Computed values

| formula | symmetry | system | theory | remark | result | experimental value |
|---|---|---|---|---|---|---|
| KUBr6 | Cc | - | r²SCAN+rVV10 | - | field gradient Vzz (K) 0.67 ×10²¹ V/m²; field gradient's asymmetry (K) 0.28; quadrupole coupling size (K) 0.970 MHz; highest NQR line (K) 0.491 MHz | - |
| InAs0.75P0.25/GaSb heterojunction, pseudomorphic on GaSb(110) | - | - | HSE06 + SOC | - | electron barrier from the first layer into the second 0.862 eV; hole barrier from the first layer into the second -0.660 eV; theoretical first layer's gap 0.391 eV; theoretical second layer's gap 0.593 eV | - |
| SrY2S4 | Pnma | N-for-S substitution (N_S), 4c site at fractional coordinates (0.48, 0.25, 0.28), growth optimized for forming this defect | r²SCAN with HSE06 band edges | - | formation energy with Fermi level at valence band top (charge +3) 0.89 eV; formation energy with Fermi level at valence band top (charge +2) 1.14 eV; formation energy with Fermi level at valence band top (charge -1) 2.93 eV | - |
| Ni13As2 | P-1 | - | DFT-r2SCAN | - | net moment 0.4 μB/atom | - |
| Hg3SSe2 | P3m1 | -1% uniaxial strain along [0001] | Stillinger-Weber (force field) | - | energy relative to the unstrained cell 0.551 meV/atom; uniaxial stress, positive in tension -0.646 GPa | - |
| CdI2-type TiCl2 | P-3m1 | (0001) surface plane, Cl-terminated, with Ti beneath, from the bulk band edges | r²SCAN+U+rVV10 | - | surface ionization energy 5.3 eV | - |
| Ba8Au2InN | Cmmm | - | DFT-r2SCAN | - | electrons per atom (filled shells, In 5p) 3.2; band centre from the Fermi level (filled shells, In 5p) -0.82 eV; electrons per atom (filled shells, N 2p) 4.8; band centre from the Fermi level (filled shells, N 2p) -1.99 eV | - |
| TlCaCeBr6 | P-31c | - | r²SCAN+U | - | field gradient Vzz (Br) -8.02 ×10²¹ V/m²; field gradient's asymmetry (Br) 0.38; quadrupole coupling size (Br) 59.9 MHz; highest NQR line (Br) 30.7 MHz | - |
| a-(Ta2O5)0.496(Al2O3)0.185(HfO2)0.319 | - | - | r²SCAN with HSE06's shift | a learned potential made the glass | theoretical Tauc gap 4.809 eV; refractive index at 633 nm 2.024 | - |
| AgGaTeSe | I2_12_12_1 | - | r²SCAN + SOC | The undoped crystal's own electrons and holes change the coefficient by 10 μV/K or more up to 10¹⁸ per cm³ at 900 K, and the second set's often at heavier doping and lower temperature too. Those values hang on the gap, and on giving electrons and holes the same relaxation time. r2SCAN usually makes a gap too narrow. HSE06 gives these bands a gap of 1.18 eV | undoped Seebeck coefficient (a, 600 K) -426 μV/K; undoped Seebeck coefficient (a, 900 K) -297 μV/K; undoped Seebeck coefficient (b, 600 K) -448 μV/K; undoped Seebeck coefficient (b, 900 K) -304 μV/K; undoped Seebeck coefficient (c, 600 K) -450 μV/K; undoped Seebeck coefficient (c, 900 K) -318 μV/K | - |
| In2S3 | R-3c | (10-10) surface plane, 7.6 Å slab | mTASK | - | theoretical smallest direct gap 2.911 eV | bulk In2S3 (β, I41/amd): smallest direct gap = 2.03 eV (300 K, optical) |
| AgHg3SbO6 | R-3c | - | DFT-r2SCAN | - | elastic constant (C11) 81.3 GPa; elastic constant (C12) 32.0 GPa; elastic constant (C13) 31.7 GPa; elastic constant (C33) 111 GPa; elastic constant (C44) 20.5 GPa; elastic constant (C14) -2.2 GPa | - |
| Sr2Pd3CuSi4 | P-4m2 | - | DFT-r2SCAN | - | nearest neighbours (Cu–Si) 2.46 Å; nearest neighbours (Pd–Si) 2.46 Å; nearest neighbours (Sr–Pd) 3.27 Å | - |
| Mg3Pd2Sn | P4/mmm | - | DFT-r2SCAN | - | states at the Fermi level per eV per atom of its element (Pd 4d) 0.17; states at the Fermi level per eV per atom of its element (Sn 5s) 0.085; states at the Fermi level per eV per atom of its element (Sn 5p) 0.42 | - |
| FeCrV4O12 | C2 | at 300 K | r²SCAN+U | - | lattice thermal conductivity 3.8 W/(m K); isotopically pure lattice thermal conductivity 3.8 W/(m K); lattice thermal conductivity in 100 nm grains 2.7 W/(m K); lattice thermal diffusivity 1.6 mm²/s; isochoric heat capacity 2.30 MJ/(m³ K); heat capacity weighted anharmonic linewidth percent of frequency 2.6 | - |
| BiAsO4 | P2_1/c | (001) surface plane, O-terminated, with 2 O beneath | DFT-r2SCAN | - | filled surface states above valence top 0.30 eV; tensile surface stress averaged over directions 1.0 N/m | - |
| CuMnSn2Se5 | Cmc21 | - | DFT-r2SCAN | - | states at Fermi level with spin-orbit coupling 0.43 per eV per atom | - |
| Lu2BiAsO8 | C2 | - | DFT-PBEsol | - | lowest optical phonon at the zone centre (negative if imaginary) 69.77 cm⁻¹; mean electronic relative permittivity 5.350; long-wavelength refractive index (mean over directions) 2.313 | - |
| Cr2MnRu | P4mm | - | DFT-r2SCAN | - | log moment slope with log volume 1.37; hydrostatic bulk modulus 134 GPa | - |
| LiEuUF8 | I-4 | - | r²SCAN+U | - | net moment 0.7 μB/atom | - |
| WIr2Ga | P4/mmm | on the lattice of TaIr2Ga | DFT-r2SCAN | - | resistivity times mean free path, ρλ (in the basal plane) 13.71 10⁻¹⁶ Ω m²; resistivity times mean free path, ρλ (along c) 14.50 10⁻¹⁶ Ω m² | - |
| Z-phase TaCrN | P4/nmm | -1.5% biaxial strain in the (001) plane | DFT-PBEsol | without LO-TO splitting | top optical phonon 641 cm-1 | - |
| roquesite (CuInS2) | - | - | DFT-r2SCAN | - | isochoric specific heat at 298 K 0.377 J/(g K) | - |
| ScMg4Rh5 | P4/mmm | - | DFT-r2SCAN | - | colour CIELAB (L*) 78; colour CIELAB (a*) 1; colour CIELAB (b*) 5; colour CIELAB (C*) 5 | - |